According to r2SCAN+rVV10 with HSE06 band edges, interstitial Te in wurtzite ZnTe in P63mc (in the growth that favours it most) has a formation energy with Fermi level in mid gap of 2.60 eV.